DFT results

Task: estimate the MACE-MPA-0 (machine-learned potential) result for VMo4Sn [Cmmm, no. 65].
Answer: unit-cell volume (Z = 2) 194.1 Å³

Q: What does r2SCAN give for RbFeF4 (rubidium tetrafluoroferrate(III)) [R3m, no. 160]?
A: The cell volume V (hexagonal axes, Z = 9) is 813.2 Å³.

Q: What does PBEsol+D3(BJ) give for CsSbCl6 (cesium hexachloroantimonate) [R-3, no. 148]?
A: The unit cell volume (hexagonal axes) is 652.0 Å³ and the number of atoms in the cell is 24.

Q: What does PET-OMAD-S (machine-learned potential) give for Al2PAs [R3m, no. 160]?
A: The conventional cell volume (hexagonal axes) is 259.6 Å³ and the number of atoms in the cell is 12.